Simulation summary

| Compound | Space group | Functional | Result |
|---|---|---|---|
| Na2PmYF8 | I-4m2, No. 119 | DFT-r2SCAN | ab-plane hole mass 4.5 mₑ; m*h,∥c 2.1 mₑ |
| Rb3V(PO4)2 | P-3m1, No. 164 | r²SCAN+U | ab-plane hole mass 3.1 mₑ |
| CuGaCl4 | Pna2_1, No. 33 | DFT-r2SCAN | hole effective mass along a 17 mₑ; mh* along b 48 mₑ |
| KBrCl6 | C2/m, No. 12 | r²SCAN+rVV10 | hole eff. mass (11° from [101]) 1.7 mₑ; mh* along b 2.0 mₑ; hole eff. mass (9° from [10−1]) 3.0 mₑ |
| FrScF4 | Cmcm | DFT-r2SCAN | hole effective mass along a 4.1 mₑ; m*h,∥c 6.1 mₑ; mh* along b 8.7 mₑ |
| Pb3CdCl8 | C222, No. 21 | r²SCAN+rVV10 | m*h,∥c 0.29 mₑ; hole effective mass along a 0.32 mₑ; mh* along b 18 mₑ |
| MnScInBr6 | P312, No. 149 | r²SCAN+U+rVV10 | ab-plane hole mass 1.2 mₑ; m*h,∥c 0.56 mₑ |
| K3Er3ZrSe8 | R-3m, No. 166 | r²SCAN+rVV10 | ab-plane hole mass 0.45 mₑ; m*h,∥c 6.6 mₑ |
| PmDyV2O8 | I-4m2, No. 119 | DFT-r2SCAN | ab-plane hole mass 3.6 mₑ; m*h,∥c 7.1 mₑ |
| Rb3Sc2Cl9 | R-3c, No. 167 | r²SCAN+rVV10 | ab-plane hole mass 1.8 mₑ; m*h,∥c 2.5 mₑ |
| BaSr3Ge2 | Pmc21 | DFT-r2SCAN | hole effective mass along a 0.13 mₑ; m*h,∥c 1.2 mₑ; mh* along b 1.9 mₑ |
| CuAuSe2S2 | P2_1/m, No. 11 | DFT-r2SCAN | mh* along b 0.44 mₑ; effective mass of holes at 10° to the a-axis 0.72 mₑ; hole effective mass at 10° from the c* axis 1.5 mₑ |
| C11H15N3O3S | P-1 | r²SCAN+rVV10 | effective mass of holes at 3° to the a-axis 3.1 mₑ; hole eff. mass (18° from [11−1]) 49 mₑ |
| SrV2O5 | Pmmn, No. 59 | r²SCAN+U | hole effective mass along a 2.6 mₑ |
| Tb6RhBr10 | P-1, No. 2 | r²SCAN+rVV10 | effective mass of holes at 4° to the c-axis 0.53 mₑ; hole eff. mass (13° from [1−10]) 2.6 mₑ; mh* (26° from a*) 4.6 mₑ |
| Li2PbCdO4 | I-42m, No. 121 | DFT-r2SCAN | ab-plane hole mass 2.5 mₑ; m*h,∥c 7.6 mₑ |
| BiMnBr5 | C2/c, No. 15 | r²SCAN+U+rVV10 | effective mass of holes along c* 0.46 mₑ; hole effective mass along a 0.82 mₑ; mh* along b 11 mₑ |
| Hf2Pd2InBi | I-42d, No. 122 | DFT-r2SCAN | ab-plane hole mass 0.65 mₑ; m*h,∥c 0.67 mₑ |
| K2LiPSe4 | Fddd, No. 70 | r²SCAN+rVV10 | mh* along b 0.73 mₑ; hole effective mass along a 1.1 mₑ; m*h,∥c 3.6 mₑ |
| Li2CdMnF6 | R3 | r²SCAN+U | ab-plane hole mass 32 mₑ; m*h,∥c 11 mₑ |
| C4H12AgNSe5 | Cc | r²SCAN+rVV10 | m*h,∥c 1.1 mₑ; mh* along b 36 mₑ; effective mass of holes normal to the (100) plane 38 mₑ |
| NaGeNbO5 | C2/c, No. 15 | DFT-r2SCAN | hole effective mass at 13° from the c* axis 3.5 mₑ; mh* along b 7.8 mₑ; effective mass of holes at 13° to the a-axis 8.1 mₑ |
| Cs3TlW2S8 | P-3m1, No. 164 | r²SCAN+rVV10 | ab-plane hole mass 1.3 mₑ; m*h,∥c 22 mₑ |
| Ag2MgTiSe4 | I-4 | r²SCAN+rVV10 | ab-plane hole mass 1.1 mₑ; m*h,∥c 1.4 mₑ |